* Rb2Ta3MoO12 (R-3m): HSE06 calculated Eg (one spin channel) 4.06 eV
* rhombohedral Mn3NaI8 (R-3m): HSE06 calculated Eg (one spin channel) 3.59 eV
* CuCoMn4S8 (F-43m): HSE06 calculated Eg (one spin channel) 1.82 eV
* orthorhombic FeMg14CuO16 (Pmmm): HSE06 calculated Eg (one spin channel) 3.98 eV